First-principles data

vacancy-ordered double perovskite Cs2SnBr6, using the r2SCAN-rVV10 relaxed structure by r2SCAN+rVV10 with independent particles and HSE06's gap, where absorption reaches 1 per μm => computed optical band gap 2.77 eV